DFT results

## SnWSe4 [C2/m]
r2SCAN+rVV10 results
volume of the unit cell (12 atoms): 291.2 Å³